Calculated properties

[DFT-r2SCAN] Y4Ga2S (yttrium gallium sulfide) (C2/m, #12): stiffness coefficient c46 = 9.9 GPa